Simulation summary

| Compound | Space group | Case | Functional | Remark | Result | expt. |
|---|---|---|---|---|---|---|
| NiAl on InAs(110) | - | - | r2SCAN | - | areal energy density of the interface 1.30 J m⁻² | - |
| Ca3GaN3 | P63/m | (0001) surface plane | the study of adsorption in HSE06+D4 (starting from r2SCAN's structures) | at this coverage | energy change on hydrogen adsorption using the HSE06 hybrid functional with Grimme's D4 dispersion -0.31 eV | - |
| Ca3SnSe4 | P4/mmm | - | r2SCAN+rVV10 | - | mean Ca on-site force constant 75 N/m; mean Sn on-site force constant 55 N/m; mean Se on-site force constant 75 N/m | - |
| CaZn2(AsO4)2 | P-1 | - | r2SCAN | - | single-crystal elastic constant C44 25.3 GPa; single-crystal elastic constant C55 34.4 GPa; single-crystal elastic constant C66 31.5 GPa; single-crystal elastic constant C14 -14.2 GPa; single-crystal elastic constant C15 2.5 GPa; single-crystal elastic constant C16 -5.7 GPa | - |
| MgCd2Te3 | Cc | Ni dopant on a Mg site (NiMg) | r2SCAN+rVV10 with HSE06 band edges | - | no-phonon line energy for hole trapping by the defect in charge state -1 1.46 eV; structural relaxation energy after a defect of charge -1 captures a hole 0.16 eV; average phonon energy for hole capture in charge state -1 15 meV; lower-bound Huang-Rhys factor for capture of a hole by the defect with charge -1 10.5; classical barrier ΔE_b for non-radiative hole capture in the -1 charge state 2.57 eV; vertical emission energy for radiative hole capture by the -1 state 1.29 eV | - |
| PdGa3 | Pnma | - | r2SCAN | - | CIE L* 86; a* -1; b* (CIELAB color) 2; C* value in CIELAB color space 3 | - |
| BaZn3As3 | Pm-3n | - | r2SCAN | - | mean atoms-in-molecules (AIM) charge on Ba 1.51 e; mean atoms-in-molecules (AIM) charge on Zn 0.43 e; mean atoms-in-molecules (AIM) charge on As -0.94 e | - |
| Li2PbGeO4 | Pmn21 | - | r2SCAN | - | hole effective mass along the c axis 0.72 m_0; hole effective mass along the a axis 0.83 m_0; hole mass along the b-axis 48 m_0 | - |
| W2TeSe3 | P3m1 | - | r2SCAN+rVV10 and r2SCAN | - | main Raman peak position 207 cm⁻¹; percentage contribution of the strongest mode to the total integrated Raman intensity 58; scattering efficiency of the strongest Raman line 3700 ×10⁻⁹ per cm per sr; total Raman scattering efficiency 6300 ×10⁻⁹ per cm per sr; orientationally averaged clamped-ion permittivity 12.59 | - |
| ZnTa2O6 | P42/mnm | - | r2SCAN | - | rms displacement of Zn along c at 298 K 0.069 angstrom; √⟨u_⊥c²⟩ of Zn at 298 K 0.093 angstrom; rms displacement of Ta along c at 298 K 0.064 angstrom; √⟨u_⊥c²⟩ of Ta at 298 K 0.083 angstrom; rms displacement of O along c at 298 K 0.072 angstrom; √⟨u_⊥c²⟩ of O at 298 K 0.079 angstrom | - |
| a-As50S50 | - | - | r2SCAN+rVV10 | a learned potential made the glass; this method failed its lab check; its conductivities tend to be low | 600 K thermal conductivity by the Allen-Feldman (AF) method 0.180 W/m·K | - |
| HfZr2Ni4Sb4 | I-42m | - | r2SCAN+SOC | The undoped crystal's own electrons and holes change the coefficient by 10 μV/K or more up to 10¹⁸ per cm³ at 600 K and up to 10¹⁹ at 900 K, and the second set's often at heavier doping and lower temperature too. Those values, of which some even have their sign reversed, hang on the gap, and on giving electrons and holes the same relaxation time. HSE06 gives these bands a gap of 0.82 eV | undoped Seebeck coefficient at 600 K -93 uV/K; undoped Seebeck coefficient at 900 K -150 uV/K | - |
| a-Si22C67H11 (ρ = 2.117 g/cm³) | - | - | r2SCAN+rVV10 | a learned potential made the glass | Cahill–Pohl κ_min at 300 K 1.5 W/m·K; Cahill-Pohl lower limit to the thermal conductivity at high T 2.2 W/m·K; longitudinal sound velocity 9.22 km/s; transverse sound velocity v_t 5.38 km/s | - |
| CuUBr6 | C2 | - | r2SCAN+rVV10 shifted to the HSE06 gap | - | static index of refraction (electronic only) 2.18; optical permittivity ε_opt 4.74; index of refraction at 589 nm 2.20; static electronic birefringence 0.286; double refraction for 589 nm light 0.205; photon energy at which the direct absorption coefficient reaches 1 μm⁻¹ 1.90 eV | - |
| Mg3MnSe4 | Pmn21 | - | r2SCAN+rVV10 and HSE06 | - | vibrational frequency with the highest IR intensity 268 cm⁻¹; IR intensity of the most intense mode 556 km/mol; sum of IR intensities 2065 km/mol; maximum polar-mode LO frequency ω_LO 337 cm⁻¹ | - |
| Au2SnTe | P21/m | - | r2SCAN+rVV10 | - | CIE L* 83; a* 0.00; b* (CIELAB color) 4; C* value in CIELAB color space 4 | - |
| Zn5Al4 | I4/mmm | - | r2SCAN | - | unscreened Drude plasma energy 11.24 eV; lowest principal unscreened plasma frequency 11.12 eV; lowest plasmon energy ħω_pl 14.26 eV; Q_LSP (−ε′/ε″) at 633 nm 0.77; α_s (opaque sample) 12 %; VLT (10 nm film) 10 % | - |
| AlCmO3 | R-3c | - | r2SCAN | - | mean Al on-site force constant 320 N/m; average on-site force constant of Cm 202 N/m; mean O on-site force constant 215 N/m | - |
| SrThV2O8 | I-4m2 | - | r2SCAN | - | number of electrons in occupied 2p states per O atom 4.8; band center ε_2p − E_VBM of occupied O states -1.74 eV | - |
| Ta4W3Fe | Pmmm | - | r2SCAN | - | volume scaling exponent of the magnetic moment 4.22; modulus of hydrostatic compression 241 GPa | - |
| trigonal SbI3 | - | Zr dopant on a Sb site (ZrSb) | r2SCAN+rVV10 with HSE06 band edges | - | PL band width W(300 K) for hole capture by the 0 state 0.29 eV | - |
| Mn2CoPt2Cu3 | Amm2 | - | r2SCAN | - | average volume per atom 13 A^3/atom | - |
| NiPt3Zn2 | P4/mmm | - | r2SCAN | - | magnetic moment 0.0 Bohr magnetons per atom | - |
| chalcopyrite CuGaS2 | - | under biaxial strain of -1.5% in the (001) plane | MS-PBEl | - | computed band gap E_g 1.1 eV | unstrained CuGaS2 (I-42d): band gap = 2.46 eV (single crystal, 110 K, direct, A transition, E parallel c, stoichiometric yellow crystal, reflection) |